Simulation summary

DFT (r2SCAN) gives Sc₃C₄ (I4/m) a lowest optical vibration of 117 cm⁻¹, a highest vibration at Γ, without the longitudinal shift of 1672 cm⁻¹ and a root-mean-square frequency of the vibrations of 547 cm⁻¹.